Simulation summary

Formula; Space group; Case; Functional; Remark; Result
Ba-La-In compound Ba2LaIn3; Cmmm, orthorhombic; -; r2SCAN; -; "CIE L* 84; colour parameter a* -3; colour coordinate b* 6; metric chroma C*ab 7"
Na3BaSr2Sb3 (sodium barium strontium antimonide); Amm2, orthorhombic; at T = 600 K; r2SCAN+rVV10; -; "lattice contribution to the thermal conductivity along a within one grain of size 100 nm 1.1 W/m-K; lattice thermal conductivity along the b axis within a single 100 nm grain 0.86 W/m-K; c-axis lattice thermal conductivity of a single 100 nm grain 0.85 W/m-K"
C8H4Cl12CuN6; P-1; -; r2SCAN+rVV10; -; "energy separation between the spin-up and spin-down valence band maxima 0.67 eV; energy of the other spin channel's band edge above the conduction band minimum 0.67 eV"
Cs2RbKV2O7; C2/m, monoclinic; -; r2SCAN; -; "principal EFG component Vzz at the Cs site -4.76 ×10²¹ V/m²; cesium electric field gradient (EFG) asymmetry parameter 0.57; magnitude of the Cs quadrupole coupling constant 0.394 MHz; highest nuclear quadrupole resonance frequency of cesium 0.082 MHz; principal EFG component Vzz at the Rb site 2.19 ×10²¹ V/m²; rubidium electric field gradient (EFG) asymmetry parameter 0.69"
Ti-Ta-Mo compound Ti2Ta2Mo3; C2/m, monoclinic; -; r2SCAN; -; "absorption cross section per unit volume of a small sphere in water from 400 to 700 nm 11 μm²/μm³; absorption cross section per unit volume of a small sphere in water from 700 to 1350 nm 3.9 μm²/μm³"
chalcopyrite AgInSe2; I-42d; F on Se's site, in the growth that favours it most; r2SCAN+rVV10 with HSE06 band edges; further charges may be stable; defect formation enthalpy with the Fermi energy at midgap 1.07 eV
GaAsO3; C2/c; (010) surface; r2SCAN+rVV10; -; surface energy per unit area 0.8 J m-2
GeSe(100) [Pnma] grown on TmN(100) [Fm-3m]; -; -; r2SCAN+rVV10 with HSE06 band edges; 4f levels left out; "valence band step from the substrate to the film 0.298 eV; conduction band step from the substrate to the film 0.695 eV"
Cu-Ag-Zn compound Cu5AgZn2; Amm2, orthorhombic; -; r2SCAN; -; "unscreened plasma energy of the conduction electrons 8.26 eV; lowest unscreened intraband plasma energy over electric-field directions 7.64 eV; lowest volume plasmon energy Ep 11.12 eV; −Re(ε)/Im(ε) at a wavelength of 633 nm 2.6; solar absorptance of an opaque sample 18 %; fraction of daylight transmitted by a 10-nm-thick film 39 %"
Ti-Nb-Mn compound Ti3NbMn3; P-6m2, hexagonal; (0001) facet; r2SCAN; -; surface energy per unit area 2.2 J m-2
Nb3Ru5B2 (niobium ruthenium boride); P4/mbm, tetragonal; -; r2SCAN + SOC; The undoped crystal's own electrons and holes change the coefficient by 10 μV/K or more up to 10²¹ per cm³ at 300 K, up to 10²¹ at 600 K and up to 10²¹ at 900 K, and the second set's often at heavier doping and lower temperature too. Those values hang on the overlap, and on giving electrons and holes the same relaxation time. r2SCAN can close a real gap; "intrinsic Saa(300 K) 59 uV/K; intrinsic Saa(600 K) 84 uV/K; intrinsic Saa(900 K) 90 uV/K; Seebeck coefficient along c at zero doping and T = 300 K -2 uV/K; Seebeck coefficient along c at zero doping and T = 600 K -4 uV/K; Seebeck coefficient along c at zero doping and T = 900 K -9 uV/K"
La-Co-Sn compound LaCo6Sn4; P-6m2, hexagonal; -; r2SCAN; -; "PDOS(EF) of lanthanum 5d orbitals per eV per atom of La 0.36; PDOS(EF) of lanthanum 4f orbitals per eV per atom of La 0.061; PDOS(EF) of cobalt 3d orbitals per eV per atom of Co 0.38; PDOS(EF) of tin 5s orbitals per eV per atom of Sn 0.020; PDOS(EF) of tin 5p orbitals per eV per atom of Sn 0.21"